Computed values

| crystal | space group | case | theory | remark | result |
|---|---|---|---|---|---|
| BaTeO4 | I4_1/a, tetragonal | - | HSE06 hybrid DFT | - | theoretical bandgap energy 4.6 eV |
| C16H13BrN2O4S | P-1, triclinic | - | r2SCAN+rVV10 | - | effective hole mass along a direction tilted 2° from the c axis 1.5 m₀; mh* (7° from a*) 4.0 m₀; effective mass of holes at 2° to the ac-plane normal 28 m₀ |
| RaSr2Sb2 | P-3m1 | - | r2SCAN+rVV10 | - | energy above the ground-state hull 0.0 meV atom⁻¹; E_coh per atom 3.46 eV per atom; volumetric mass density 4.89 g/cm3; formation energy with SOC -1.226 eV per atom |
| MgCd3O4 (magnesium cadmium oxide) | Pmmm, orthorhombic | lithium at the magnesium position (Li_Mg) | HSE06 hybrid DFT | further charges may be stable | ε(+/−) − Ev 0.03 eV; Ec − ε(+/−) 1.25 eV |
| CaAgSbTe3 | P21/m | - | r2SCAN+rVV10 | - | elastic modulus c11 42.0 GPa; elastic modulus c12 23.9 GPa; elastic modulus c13 35.7 GPa; elastic modulus c22 78.4 GPa; elastic modulus c23 28.1 GPa; elastic modulus c33 61.4 GPa |
| Rh-Zn compound RhZn | Pm-3m, cubic | - | r2SCAN meta-GGA | - | enthalpy of formation -0.4 eV per atom |
| G-phase Co16Ti6Si7 | - | - | r2SCAN meta-GGA | - | modulus of elasticity in shear 123 GPa; elastic modulus (E) 305 GPa; ν 0.25; volumetric mass density 6.97 g/cm3; bulk modulus B 200 GPa; universal anisotropy 0.01 |
| alpha-Cu2P2O7 | C2/c, monoclinic | - | HSE06 hybrid DFT | - | theoretical bandgap energy 4.3 eV |
| La-Zr-Ti-Ir compound La2ZrTiIr2 | Ibam, orthorhombic | - | r2SCAN meta-GGA | - | elastic modulus c44 11.2 GPa; elastic modulus c55 32.6 GPa; elastic modulus c66 15.2 GPa |
| SiSe2 | I4/mcm, tetragonal | boron at the silicon position (B_Si), Δμ at the growth limit of lowest defect ΔHf | r2SCAN+rVV10 with HSE06 band edges | - | defect formation energy at the valence band maximum (q = +1) 1.66 eV; defect formation energy at the valence band maximum (q = 0) 1.04 eV; defect formation energy at the valence band maximum (q = -1) 1.99 eV |
| Ba2AuGa7 | P4mm | - | r2SCAN meta-GGA | - | bulk modulus K 58 GPa |
| Ta-Fe compound Ta4Fe3 | P6/mmm, hexagonal | - | r2SCAN with spin–orbit coupling | - | magnetic anisotropy energy density -2.11 MJ/m³; magnetic anisotropy ΔE -0.46 meV per magnetic atom; μ₀M_spin 0.54 T |
| L12 PaIr3 (100)/L-Mg2NF (001) Schottky contact | - | - | r2SCAN+rVV10 with HSE06 band edges | this method failed a lab check: a barrier's change between two metals on one substrate | electron barrier height 2.17 eV; hole barrier height 1.50 eV |
| Mg2Au/Si (111) metal-semiconductor junction | - | - | r2SCAN with HSE06 band edges | this method failed its lab check | electron barrier height 0.61 eV; hole barrier height 0.51 eV |
| amorphous As30Sb24Te26Se20 | - | - | r2SCAN+rVV10 | a learned potential made the glass; its conductivities tend to be high | minimum thermal conductivity at room temperature (Cahill-Pohl model) 0.26 W/(m K); Cahill minimum lattice thermal conductivity κ_min at high temperature 0.26 W/(m K); longitudinal wave velocity 2.27 km s⁻¹; shear-wave velocity VS 1.22 km s⁻¹ |
| Si2ON2 | Cmc21 | P on O's site | r2SCAN with HSE06 band edges | - | E_ZPL (electron capture, initial charge 0) 3.55 eV; E_rel (e⁻ capture at q = 0) 0.98 eV; mean phonon energy ħω for electron capture at q = 0 72 meV; lower bound to the Huang-Rhys S factor for electron capture at a centre in charge state 0 13.5; configuration-coordinate crossing-point barrier for electron capture by the 0 charge state 1.70 eV; luminescence band maximum for radiative capture of an electron by the defect with charge 0 2.58 eV |
| CsTl2MnCl5 (cesium thallium manganese chloride) | I4/mcm, tetragonal | - | r2SCAN+U+rVV10 | - | minimum Mn–Cl interatomic distance 2.36 Å; minimum Tl–Cl interatomic distance 3.14 Å; minimum Cs–Cl interatomic distance 3.55 Å |
| Mg3ZnO4 (magnesium zinc oxide) | P-43m, cubic | under 16 GPa pressure | WC | - | theoretical bandgap energy 3.1 eV |
| La4ZnSi (lanthanum zinc silicide) | F-43m, cubic | - | r2SCAN meta-GGA | - | La-5d N(EF) per eV per La atom 0.90; La-4f N(EF) per eV per La atom 0.082; Zn-3d N(EF) per eV per Zn atom 0.010; Si-3p N(EF) per eV per Si atom 0.25 |
| cubic TiN (100)/monoclinic MgGeO3 (110) junction | - | - | r2SCAN+rVV10 | this method failed a lab check: work of separation | interfacial work of separation 0.866 J m-2 |
| Pu2O(PO4)2 | C2221 | - | r2SCAN+U | - | volume per atom 15 Å^3/atom |
| Mn3Pd9In3Al | Pm-3m | - | r2SCAN meta-GGA | - | volumetric mass density 9.85 g/cm3; energy relative to competing phases 20 meV atom⁻¹; E_coh per atom 4.18 eV per atom; total density of states (TDOS) at EF 0.34 per eV per atom |
| K2Pa2PuSe6 | C2/m | - | HSE06 hybrid DFT | - | theoretical minimum direct band gap 0.53 eV |
| VO5P | P4/n, tetragonal | - | r2SCAN+rVV10 | - | bulk modulus B 44.8 GPa |